First-principles data

DFT (PBE) run on PbCa3F8 (Pm-3m) finished: unit cell volume = 179.8 Å³, number of atoms in the cell = 12
rigid-ion Morse (force field) run on SnGe2O6 (C2) finished: unit cell volume (18 atoms) = 327.0 Å³, volume per atom = 18.17 Å³
r2SCAN meta-GGA run on ReW3 (Pm-3n) finished: unit cell volume = 126.0 Å³, number of atoms in the cell = 8
PET-MAD-S 1.6 (machine-learned potential) run on TiAg2Cs2S4 (C222) finished: unit cell volume (Z = 2) = 507.7 Å³, volume per atom = 28.21 Å³
MACE-MPA-0 (machine-learned potential) run on TaFeSr2O6 (P2_1/c) (remark: not the ground state) finished: unit cell volume = 260.2 Å³, number of formula units Z = 2, volume per atom = 13.01 Å³
SevenNet-l3i5 (machine-learned potential) run on Cd4Rh2Mn (P4/mmm) finished: unit cell volume (7 atoms) = 133.6 Å³, volume per atom = 19.09 Å³
r2SCAN+rVV10 run on TlIBr (I4/mmm) finished: unit cell volume = 458.4 Å³, number of atoms in the cell = 12, volume per atom = 38.20 Å³
r2SCAN+D3(BJ) run on chlorine (P2_1/c) (remark: doubtful) finished: unit cell volume (4 atoms) = 107.6 Å³
PBE+D3(BJ) run on fluorite-type CuAl2 finished: unit cell volume (Z = 4) = 186.8 Å³
r2SCAN+rVV10 run on Ta2KCsSe6 (Cm) finished: unit cell volume (20 atoms) = 577.2 Å³
r2SCAN+rVV10 run on Ta2MoSe3Te3 (P3m1) finished: unit cell volume (9 atoms) = 219.1 Å³, volume per atom = 24.34 Å³
MACE-MPA-0 (machine-learned potential) run on AlGaBa (P4/nmm) finished: unit cell volume (Z = 2) = 171.6 Å³
r2SCAN meta-GGA run on CoHf4P (P4/mcc) finished: unit cell volume = 212.6 Å³, number of formula units Z = 2
optB86b-vdW run on Nb4C2SeCl2 (R3m) finished: unit cell volume (hexagonal axes) = 426.9 Å³, number of formula units Z = 3, volume per atom = 15.81 Å³
r2SCAN+U run on WMnBa4LiTeO12 (P3m1) finished: unit cell volume (40 atoms) = 553.2 Å³
PET-OMAD-S (machine-learned potential) run on TiTaSi3C5 (Cm) finished: unit cell volume = 232.1 Å³, number of atoms in the cell = 20, volume per atom = 11.61 Å³
r2SCAN meta-GGA run on PtRh2Ni (P4/mmm) finished: unit cell volume = 54.00 Å³, number of formula units Z = 1
DFT (PBE) run on Nb5Ta5B7C3 (Amm2) finished: unit cell volume (40 atoms) = 459.6 Å³
r2SCAN+rVV10 run on La3P2 (Immm) finished: unit cell volume = 316.7 Å³, number of atoms in the cell = 10
MACE-MPA-0 (machine-learned potential) run on pyrophanite (TiMnO3) (R-3) (remark: not the ground state) finished: unit cell volume (hexagonal axes, 30 atoms) = 342.7 Å³
DFT (PBEsol) run on CsO3Cl (Pmn2_1) finished: unit cell volume = 185.0 Å³, number of formula units Z = 2
PET-OMat-S (machine-learned potential) run on CuAgSb (P4/nmm) finished: unit cell volume = 114.5 Å³, number of formula units Z = 2
HSE06 hybrid DFT run on AlGaIn2P4 (Pm) finished: unit cell volume (8 atoms) = 184.0 Å³
DFT (PBE) run on Rb2MnTe2 (Ibam) finished: unit cell volume = 818.3 Å³, number of atoms in the cell = 20